Computed values

monoclinic Sr2Co2Ge2C in C2/m, monoclinic
functional: r²SCAN
energy above the convex hull: 88 meV per atom
E_coh per atom: 4.38 eV per atom
DOS at the Fermi level: 0.47 per eV per atom
γ_bare: 7.70 mJ/(mol K²)
ρ: 5.62 g/cm3

tetragonal ScNi2Cu4 in I4/mmm, tetragonal
functional: r²SCAN
energy above the convex hull: 81 meV per atom
E_coh per atom: 4.26 eV per atom
DOS at the Fermi level: 0.49 per eV per atom
γ_bare: 8.12 mJ/(mol K²)
ρ: 7.88 g/cm3

Y3In4 in Immm
functional: r²SCAN
energy above the convex hull: 48 meV per atom
E_coh per atom: 3.71 eV per atom
DOS at the Fermi level: 0.50 per eV per atom
γ_bare: 8.26 mJ/(mol K²)
ρ: 6.50 g/cm3

tetragonal Sr2Sc2Sb2S in I4/mmm, tetragonal
functional: r2SCAN+rVV10
energy above the convex hull: 96 meV per atom
E_coh per atom: 4.40 eV per atom
DOS at the Fermi level: 0.72 per eV per atom
γ_bare: 11.97 mJ/(mol K²)
ρ: 4.54 g/cm3
ΔE_f with SOC: -1.401 eV per atom

Ba3Ca2Ag4 in C2/m
functional: r²SCAN
energy above the convex hull: 59 meV per atom
E_coh per atom: 2.62 eV per atom
DOS at the Fermi level: 0.71 per eV per atom
γ_bare: 15.12 mJ/(mol K²)
ρ: 4.79 g/cm3

orthorhombic CoRhPt2 in Cmmm, orthorhombic
functional: r²SCAN
energy above the convex hull: 8 meV per atom
E_coh per atom: 5.49 eV per atom
DOS at the Fermi level: 0.91 per eV per atom
γ_bare: 8.52 mJ/(mol K²)
ρ: 16.33 g/cm3
ΔE_f with SOC: -0.102 eV per atom

hexagonal YHfPt4Ga2 in P-6m2, hexagonal
functional: r²SCAN
energy above the convex hull: 26 meV per atom
E_coh per atom: 5.96 eV per atom
DOS at the Fermi level: 0.43 per eV per atom
γ_bare: 8.16 mJ/(mol K²)
ρ: 13.79 g/cm3
ΔE_f with SOC: -1.075 eV per atom

orthorhombic La4GaSnO in Cmcm, orthorhombic
functional: r²SCAN
energy above the convex hull: 52 meV per atom
E_coh per atom: 4.88 eV per atom
DOS at the Fermi level: 0.72 per eV per atom
γ_bare: 11.97 mJ/(mol K²)
ρ: 6.21 g/cm3
ΔE_f with SOC: -1.360 eV per atom

Cu15Ge4 in I-43d
functional: r²SCAN
energy above the convex hull: 15 meV per atom
E_coh per atom: 3.88 eV per atom
DOS at the Fermi level: 0.19 per eV per atom
γ_bare: 8.6 mJ/(mol K²)
ρ: 8.84 g/cm3

tetragonal Fe4Ni15Zn in P4/mmm, tetragonal
functional: r²SCAN
energy above the convex hull: 0.0 meV per atom
E_coh per atom: 4.63 eV per atom
DOS at the Fermi level: 0.51 per eV per atom
γ_bare: 24.0 mJ/(mol K²)
ρ: 8.94 g/cm3

CrRh9Pt2 in P4/mmm
functional: r²SCAN
energy above the convex hull: 34 meV per atom
E_coh per atom: 5.39 eV per atom
DOS at the Fermi level: 1.20 per eV per atom
γ_bare: 33.8 mJ/(mol K²)
ρ: 13.61 g/cm3
ΔE_f with SOC: -0.074 eV per atom

Sc4Ga5Al in P4/m
functional: r²SCAN
energy above the convex hull: 2 meV per atom
E_coh per atom: 4.05 eV per atom
DOS at the Fermi level: 0.48 per eV per atom
γ_bare: 11.4 mJ/(mol K²)
ρ: 4.98 g/cm3

orthorhombic KRhPu2S4 in Cmcm, orthorhombic
functional: r²SCAN
energy above the convex hull: 78 meV per atom
E_coh per atom: 4.74 eV per atom
DOS at the Fermi level: 0.84 per eV per atom
γ_bare: 15.84 mJ/(mol K²)
ρ: 6.70 g/cm3
ΔE_f with SOC: -1.659 eV per atom

TiTa2S4 in C2/m
functional: r²SCAN
energy above the convex hull: 73 meV per atom
E_coh per atom: 5.95 eV per atom
DOS at the Fermi level: 0.42 per eV per atom
γ_bare: 7.00 mJ/(mol K²)
ρ: 7.30 g/cm3
ΔE_f with SOC: -1.319 eV per atom

triclinic Pd13Sn2 in P-1, triclinic
functional: r²SCAN
energy above the convex hull: 0.0 meV per atom
E_coh per atom: 4.28 eV per atom
DOS at the Fermi level: 0.76 per eV per atom
γ_bare: 26.9 mJ/(mol K²)
ρ: 11.61 g/cm3
ΔE_f with SOC: -0.289 eV per atom

orthorhombic Ru6AlSi5 in Immm, orthorhombic
functional: r²SCAN
energy above the convex hull: 0.0 meV per atom
E_coh per atom: 6.10 eV per atom
DOS at the Fermi level: 0.16 per eV per atom
γ_bare: 4.4 mJ/(mol K²)
ρ: 8.61 g/cm3

orthorhombic Sc2Pt3Si2 in Pbam, orthorhombic
functional: r²SCAN
energy above the convex hull: 0.0 meV per atom
E_coh per atom: 6.19 eV per atom
DOS at the Fermi level: 0.17 per eV per atom
γ_bare: 2.73 mJ/(mol K²)
ρ: 10.82 g/cm3
ΔE_f with SOC: -1.259 eV per atom

hexagonal Sc7Rh3 in P63mc, hexagonal
functional: r²SCAN
energy above the convex hull: 34 meV per atom
E_coh per atom: 5.09 eV per atom
DOS at the Fermi level: 0.63 per eV per atom
γ_bare: 14.8 mJ/(mol K²)
ρ: 4.99 g/cm3

Y2Pt5Cu5 in Pmmm
functional: r²SCAN
energy above the convex hull: 36 meV per atom
E_coh per atom: 5.30 eV per atom
DOS at the Fermi level: 0.39 per eV per atom
γ_bare: 11.0 mJ/(mol K²)
ρ: 12.52 g/cm3
ΔE_f with SOC: -0.615 eV per atom

rhombohedral La2Ru3Ge in R-3m, rhombohedral
functional: r²SCAN
energy above the convex hull: 73 meV per atom
E_coh per atom: 5.49 eV per atom
DOS at the Fermi level: 0.79 per eV per atom
γ_bare: 11.10 mJ/(mol K²)
ρ: 9.59 g/cm3

rhombohedral Ta2V3Ga in R-3m, rhombohedral
functional: r²SCAN
energy above the convex hull: 41 meV per atom
E_coh per atom: 5.65 eV per atom
DOS at the Fermi level: 0.99 per eV per atom
γ_bare: 13.98 mJ/(mol K²)
ρ: 10.84 g/cm3
ΔE_f with SOC: -0.193 eV per atom

tetragonal Mg5AuIn in P4/mmm, tetragonal
functional: r²SCAN
energy above the convex hull: 1 meV per atom
E_coh per atom: 2.36 eV per atom
DOS at the Fermi level: 0.31 per eV per atom
γ_bare: 5.11 mJ/(mol K²)
ρ: 4.75 g/cm3
ΔE_f with SOC: -0.314 eV per atom

tetragonal TiV2Cr in P4/mmm, tetragonal
functional: r²SCAN
energy above the convex hull: 82 meV per atom
E_coh per atom: 4.31 eV per atom
DOS at the Fermi level: 1.18 per eV per atom
γ_bare: 11.08 mJ/(mol K²)
ρ: 5.88 g/cm3

C14 PrMn2 in P63/mmc, hexagonal
functional: r²SCAN
energy above the convex hull: 38 meV per atom
DOS at the Fermi level: 0.63 per eV per atom
γ_bare: 4.50 mJ/(mol K²)
ρ: 6.37 g/cm3
total magnetization excluding 4f moments: 0.09 μB per formula unit

rhombohedral ordered Ag3Ga0.5Al0.5 in R-3, rhombohedral
functional: r²SCAN
energy above the convex hull: 79 meV per atom
E_coh per atom: 2.92 eV per atom
DOS at the Fermi level: 0.25 per eV per atom
γ_bare: 2.36 mJ/(mol K²)
ρ: 8.81 g/cm3

tetragonal CaIr2Sn2 in P4/nmm, tetragonal
functional: r²SCAN
energy above the convex hull: 29 meV per atom
E_coh per atom: 5.07 eV per atom
DOS at the Fermi level: 0.43 per eV per atom
γ_bare: 5.05 mJ/(mol K²)
ρ: 10.26 g/cm3
ΔE_f with SOC: -0.481 eV per atom

orthorhombic SrMn5P3 in Cmcm, orthorhombic
functional: r²SCAN
energy above the convex hull: 66 meV per atom
E_coh per atom: 3.79 eV per atom
DOS at the Fermi level: 0.35 per eV per atom
γ_bare: 7.56 mJ/(mol K²)
ρ: 5.24 g/cm3

hexagonal Ca3Mg4 in P63/m, hexagonal
functional: r²SCAN
energy above the convex hull: 97 meV per atom
E_coh per atom: 1.89 eV per atom
DOS at the Fermi level: 0.76 per eV per atom
γ_bare: 12.60 mJ/(mol K²)
ρ: 1.69 g/cm3

orthorhombic La2Pt3As in Fmmm, orthorhombic
functional: r²SCAN
energy above the convex hull: 59 meV per atom
E_coh per atom: 5.90 eV per atom
DOS at the Fermi level: 0.28 per eV per atom
γ_bare: 4.02 mJ/(mol K²)
ρ: 11.39 g/cm3
ΔE_f with SOC: -1.242 eV per atom

trigonal Sc2Rh12Si7 in P-3, trigonal
functional: r²SCAN
energy above the convex hull: 10 meV per atom
E_coh per atom: 6.02 eV per atom
DOS at the Fermi level: 0.29 per eV per atom
γ_bare: 14.5 mJ/(mol K²)
ρ: 8.37 g/cm3

Sc6Mg2CO in Fm-3m
functional: r²SCAN
energy above the convex hull: 0.0 meV per atom
E_coh per atom: 4.69 eV per atom
DOS at the Fermi level: 0.77 per eV per atom
γ_bare: 18.2 mJ/(mol K²)
ρ: 3.05 g/cm3

tetragonal Nb5Pd4Au in P4/mmm, tetragonal
functional: r²SCAN
energy above the convex hull: 49 meV per atom
E_coh per atom: 5.47 eV per atom
DOS at the Fermi level: 0.72 per eV per atom
γ_bare: 16.9 mJ/(mol K²)
ρ: 11.06 g/cm3
ΔE_f with SOC: -0.280 eV per atom